Calculated properties

compound; space group; method; average interband ε₂ between 800 and 2500 nm
Al3GaNiY; Cmcm; r2SCAN meta-GGA; 37
SrVCoAs2; I-4m2; r2SCAN meta-GGA; 9.7
Ta2TiP; Cmcm; r2SCAN meta-GGA; 35
Al3Au2RhZrHf2; Amm2; r2SCAN meta-GGA; 31
Al4Ga3AgCa2; P-4m2; r2SCAN meta-GGA; 26
ThSbSe; P4/nmm; r2SCAN+rVV10; 11
Ga6Ta10C; P-31m; r2SCAN meta-GGA; 32
RhFe2; P4/mmm; r2SCAN meta-GGA; 37
ZnIr2Y4; R-3m; r2SCAN meta-GGA; 24
CaMn2Ga9; P6/mmm; r2SCAN meta-GGA; 41
Li2Ag2Au2InAl; P-4m2; r2SCAN meta-GGA; 28
SnFe3Ge2; P6/mmm; r2SCAN meta-GGA; 41
OsRuAcSi2; I-4m2; r2SCAN meta-GGA; 18
AlRu4Zr3; R-3m; r2SCAN meta-GGA; 21
Pd7Sc3; C2/m; r2SCAN meta-GGA; 25
Sc2Ru3Al2; C2/m; r2SCAN meta-GGA; 36